Simulation summary

Q: What does MACE-MPA-0 (machine-learned potential) give for ZnSnCl6 [P312, No. 149]?
A: The cell volume V (Z = 1) is 191.2 Å³.

Task: estimate the r²SCAN result for NpRuB4 [Pbam, No. 55].
Answer: cell volume V 246.7 Å³, number of atoms in the cell 24 and volume per atom 10.28 Å³